[HSE06 with independent particles, at long wavelengths] FeOF (P42/m): HSE06 independent-particle birefringence in the long-wavelength limit = 0.088, independent-particle refractive index n(λ → ∞) from the HSE06 band structure = 1.94
[DFT-PBEsol] BiGa2As (P-4m2): cell volume per atom = 27 A^3/atom
[r2SCAN+D3] a-Se-Ge-Si (31 at.% Ge and 8 at.% Si, balance Se) (remark: a learned potential made the glass): E_form = -0.233 eV atom⁻¹
[DFT-r2SCAN] AuPd4As (C2/m): DOS at EF = 0.38 per eV per atom
[DFT-r2SCAN] Cr2LaNaO8 (I-4m2): number of electrons in occupied 2p states per O atom = 4.7, normalized first moment of the occupied O 2p projected density of states about the VBM = -1.89 eV
[DFT-r2SCAN] Ca2NiRhGe2 (P-4m2): Drude plasma frequency = 3.69 eV, root-mean-square Fermi velocity = 4.23 ×10⁵ m/s, interconnect figure of merit ρλ = 16.0 ×10⁻¹⁶ Ω m², lowest Drude plasma frequency = 2.96 eV, ωp,max = 4.00 eV, ρ0λ along the best axis = 13.5 ×10⁻¹⁶ Ω m²
[DFT-r2SCAN] InZnLiF6 (P42nm): magnitude of the Zn quadrupole coupling constant = 5.83 MHz, highest-frequency Zn NQR line = 1.74 MHz, In-site Vzz = 4.81 ×10²¹ V/m², indium electric field gradient (EFG) asymmetry parameter = 0.73, magnitude of the In quadrupole coupling constant = 89.9 MHz, highest-frequency In NQR line = 14.3 MHz
[DFT-r2SCAN] Ga3Zn2Mg2 (C2/m): Mg-site Vzz = -0.68 ×10²¹ V/m², magnesium electric field gradient (EFG) asymmetry parameter = 0.62, magnitude of the Mg quadrupole coupling constant = 3.27 MHz, highest-frequency Mg NQR line = 0.920 MHz, Zn-site Vzz = -2.26 ×10²¹ V/m², zinc electric field gradient (EFG) asymmetry parameter = 0.78
[DFT-r2SCAN] Al2YLa (Amm2): absorptive part of the interband relative permittivity at 3 eV = 10, absorptive part of the interband relative permittivity at 5 eV = 9.2
[r2SCAN with HSE06 band edges] spinel Sc2ZnO4, point defect H_{i}: ε(−/+) − Ev = 4.03 eV, Ec − ε(−/+) = 0.85 eV
[N12-SX] ordered Mg0.2Hg0.8Se (I-4m2): calculated direct band gap = 0.358 eV
[DFT-r2SCAN] α-AlLi3H6: energy above the convex hull = 0.0 meV per atom, E_coh = 2.57 eV atom⁻¹, volumetric mass density = 1.03 g cm⁻³ [expt.: density = 1.02 g/cm³]
[DFT-r2SCAN] AuCuCaSr (Amm2): ρλ along the worst axis = 22.8 ×10⁻¹⁶ Ω m²
[r2SCAN+D3(BJ)-ATM] Ga2IrSc (Cmcm), uniaxially strained by +3% along [010]: average DOS within approximately ±0.2 eV of the Fermi level = 0.564 states/eV per atom, strain energy = 6.207 meV per atom, σ (uniaxial, tension positive) = 4.049 GPa
[DFT-r2SCAN] Rh2MnHf (P4/mmm): logarithmic derivative of the magnetic moment with respect to volume = 0.37, bulk modulus = 188 GPa
[DFT-r2SCAN] Mg4BaGe2Si (P4/mmm): bulk modulus = 53 GPa
[HLE16] BeSe (P63/mmc), at 8 GPa: conduction-band effective mass = 0.41 m₀
[DFT-r2SCAN] Pt5Rh4Fe (Pmmm): PDOS(EF) of iron 3d orbitals per eV per atom of Fe = 0.77, PDOS(EF) of rhodium 4d orbitals per eV per atom of Rh = 1.88, PDOS(EF) of platinum 5d orbitals per eV per atom of Pt = 0.99
[DFT-r2SCAN] Ba2Zn3Sn4Ge (P-4m2): elastic shear modulus = 23.7 GPa, Young's modulus E = 61.3 GPa, Poisson's ratio ν = 0.29, volumetric mass density = 6.45 g cm⁻³, bulk modulus = 49.8 GPa, A^U = 1.0
[MACE-MPA-0 (machine-learned potential)] A15 Fe (Pm-3n), +2.4% biaxial strain in the (001) plane: min. optical phonon freq. at Γ (imag. as negative) = 123.2 cm⁻¹
[r2SCAN+rVV10] amorphous titanium silicon germanium lanthanum oxide (Ti0.7Si0.15Ge0.09La0.06O1.97) (remark: a learned potential made the glass; this method failed its lab check; its conductivities tend to be low): κAF at 600 K = 1.18 W/m·K
[DFT-r2SCAN] Cs2AgCd (R3m): cell volume per atom = 56 A^3/atom
[DFT-r2SCAN] Au2ZnSb (C2/m): CIELAB lightness L* = 90, a* = 0.00, b* = 4, colour coordinate C* (CIELAB) = 4
[DFT-r2SCAN] A15 PtV3: real part ε1 of the complex permittivity for 633 nm light = -11, dielectric loss factor ε″ at 633 nm wavelength = 41